DFT results

perovskite FeTiO₃ in Pnma
functional: r²SCAN+U
conventional cell volume: 202.8 Å³
number of formula units Z: 4

gamma-MoC in P-6m2
functional: DFT-PBEsol
volume of the unit cell: 20.28 Å³
number of atoms in the cell: 2

Sc₂SnGe in P2₁/m
functional: DFT-r2SCAN
conventional cell volume: 512.6 Å³
number of formula units Z: 6
volume per atom: 21.36 Å³

BaPbO3 in Imma
functional: DFT-r2SCAN
unit cell volume: 315.8 Å³
number of formula units Z: 4

Zn₃HgTe₄ in P-43m
functional: DFT-PBEsol
unit cell volume: 235.9 Å³
number of formula units Z: 1

ZrMoCu₆ in Pmm2
functional: EAM (force field)
volume of the unit cell (Z = 1): 106.7 Å³

KNbS₃ in R3m
functional: DFT-r2SCAN
cell volume V (hexagonal axes, Z = 3): 358.0 Å³
volume per atom: 23.87 Å³

Ruddlesden–Popper Ba₃Zr₂O₇
functional: DFT-r2SCAN
volume of the conventional unit cell (Z = 2): 386.2 Å³

Sr₂SeTe in P4/mmm
functional: DFT-r2SCAN
unit cell volume: 137.7 Å³
number of formula units Z: 1

VPSe in Immm
functional: PET-OMat-S (machine-learned potential)
unit-cell volume: 183.2 Å³
number of formula units Z: 4
volume per atom: 15.27 Å³

AgBi2Te4 in P1
functional: r²SCAN+rVV10
conventional cell volume: 2436 Å³
number of atoms in the cell: 77
volume per atom: 31.64 Å³

COSe in R3m
functional: rVV10
unit-cell volume (hexagonal axes, Z = 3): 200.4 Å³

Sr₃CoRh₂Ir₃Ge₆ in F222
functional: DFT-PBEsol
volume of the unit cell (Z = 4): 1105 Å³

Rb₂KTcO₄ in I-4
functional: SevenNet-l3i5 (machine-learned potential)
unit cell volume (Z = 2): 342.3 Å³
volume per atom: 21.39 Å³

In₄AlN₃Sb₂ in Imm2
functional: DFT-r2SCAN
unit cell volume (20 atoms): 421.7 Å³
volume per atom: 21.09 Å³

Hf₃NbSi₈ in C222
functional: DFT-r2SCAN
cell volume V: 373.7 Å³
number of atoms in the cell: 24
volume per atom: 15.57 Å³

LiBiH6 in R-3
functional: AM05
unit cell volume (hexagonal axes, Z = 3): 254.9 Å³

ordered BeGe₀.₅Si₀.₅As₂ in Fmm2
functional: DFT-r2SCAN
conventional cell volume (32 atoms): 619.5 Å³

In2AsSb in P-4m2
functional: DFT (LDA)
cell volume V: 122.5 Å³
number of atoms in the cell: 4

CdGe₂I₆ in C2/m
functional: r²SCAN+rVV10
unit cell volume: 643.9 Å³
number of formula units Z: 2

VPtNi₂Si₄ in Pm
functional: DFT-PBEsol
unit cell volume: 108.5 Å³
number of formula units Z: 1

AlN in F-43m
functional: SevenNet-l3i5 (machine-learned potential)
unit-cell volume: 85.26 Å³
number of atoms in the cell: 8
volume per atom: 10.66 Å³

Ti₃Nb₂V₂N₇ in R3m
functional: SevenNet-l3i5 (machine-learned potential)
volume of the conventional unit cell (hexagonal axes): 409.6 Å³
number of atoms in the cell: 42

MgZn₂Se₂Te in P3m1
functional: MS2
volume of the conventional unit cell (Z = 1): 154.7 Å³
volume per atom: 25.78 Å³